Simulation summary

Q: What does r2SCAN+DMFT at 600 K with a fixed double counting give for HfFe11Co4Be32 (space group F-43m) (double counting: fixed, bands: r2scan, kelvin: 600)?
A: The share of the density of states projected onto magnetic ions at the poorer gap edge in dynamical mean-field theory (0 if there is no gap or a wide band sets it) is 0.00 % and the electronic heat capacity coefficient by DMFT is 230 mJ/(mol K²).

Task: estimate the r2SCAN+DMFT at 600 K with a fixed double counting result for CoRh2 (space group P63/mmc).
Answer: share of the density of states projected onto magnetic ions at the poorer gap edge in dynamical mean-field theory (0 if there is no gap or a wide band sets it) 0.00 % and electronic heat capacity coefficient by DMFT 26.4 mJ/(mol K²)

Task: estimate the r2SCAN+DMFT at 600 K with a fixed double counting result for Co2Si3 (space group P-3m1, No. 164) (double counting: fixed, bands: r2scan, kelvin: 600).
Answer: share of the density of states projected onto magnetic ions at the poorer gap edge in dynamical mean-field theory (0 if there is no gap or a wide band sets it) 0.00 % and electronic heat capacity coefficient by DMFT 4.0 mJ/(mol K²)

Task: estimate the r2SCAN+DMFT at 600 K with a fixed double counting result for L21 Co2ZrAl.
Answer: share of the density of states projected onto magnetic ions at the poorer gap edge in dynamical mean-field theory (0 if there is no gap or a wide band sets it) 0.00 % and electronic heat capacity coefficient by DMFT 21.2 mJ/(mol K²)